DFT results

| compound | theory | remark | thermoelectric power at 300 K [μV K⁻¹] |
|---|---|---|---|
| amorphous N26Ti62Zn12 | DFT (r2SCAN) | a learned potential made the glass; some cells are partly ordered; not converged | -1.3 |